Calculated properties

| compound | symmetry | method | result |
|---|---|---|---|
| Li₂HfAl₉ | #123 | DFT-r2SCAN | electric field gradient V_zz at Li 0.04 ×10²¹ V/m²; electric field gradient V_zz at Hf -8.58 ×10²¹ V/m²; electric field gradient asymmetry η at the hafnium nucleus 0.00; modulus of the hafnium nuclear quadrupole coupling e²Qq/h 699 MHz; highest Hf NQR frequency 150 MHz |
| CH₂O₂·HF | #62 | r2SCAN+rVV10 | electric field gradient V_zz at C 4.81 ×10²¹ V/m²; electric field gradient asymmetry η at the carbon nucleus 0.76; electric field gradient V_zz at F 19.2 ×10²¹ V/m²; electric field gradient asymmetry η at the fluorine nucleus 0.01 |